Ge₀.₄₈₉Sn₀.₅₁₁Te (space group Fm-3m), disordered solid solution / r2SCAN+rVV10 (remark: The cell didn't keep the structure that is given, since the atoms of one kind of site moved 0.14 Å together, so its values are those of a distorted form) / mean atomic volume 29.8 Å³ per atom
cubic CaFe₃O₁₂Ti₄ (space group Im-3), (211) slab, O-terminated, with O and Fe₂Ti₂O₂ beneath, from the bulk band edges / r2SCAN+U / surface IP 4.89 eV
UNp2O6 (space group Immm) / r2SCAN+U / net magnetization 0.89 μB per atom
monoclinic Fr₅NpO₆ (space group C2/m) / r2SCAN+rVV10 shifted to the HSE06 gap / zero-frequency electronic refractive index 1.92 / high-frequency relative permittivity 3.68 / refractive index at a wavelength of 589 nm 1.96 / birefringence Δn at long wavelengths 0.026 / birefringence at 589 nm 0.029 / V-number 28
tetragonal InPd₃Sb₄Sr₂ (space group P-4m2), Mössbauer hyperfine parameters of 121Sb / r2SCAN+rVV10 / mean IS (vs. InSb) 0.14 mm/s
orthorhombic IrRhZn₆ (space group Pmm2) / r²SCAN / incompressibility 150 GPa
monoclinic AsGa₃In₃P₃Sb₂ (space group Cm) / HSE06 / electron effective mass 0.08 m₀
Y2Pt3Zn (space group P63/mmc) / r²SCAN / incompressibility 150 GPa
BaAg6In4 (space group P-6) / r²SCAN / In 5p electron count per atom (filled states) 2.5 / mean energy of the filled indium 5p states measured from the Fermi level -2.72 eV
orthorhombic La₃S₂Sn (space group Immm) / r2SCAN+rVV10 / computed bandgap energy 0.00 eV
cubic ClO₅Rb₆Sb (space group F-43m) / r2SCAN+rVV10 shifted to the HSE06 gap / α at 589 nm (direct transitions only) 0.00 per μm / ideal PCE at 0.5 μm absorber thickness (direct transitions only) 10.7 %
Cs2CaH2F2 (space group I4/mmm) / r²SCAN / energy above hull (E_hull) 0.0 meV per atom / crystal binding energy relative to isolated atoms 3.40 eV/atom / D_calc 3.63 g cm⁻³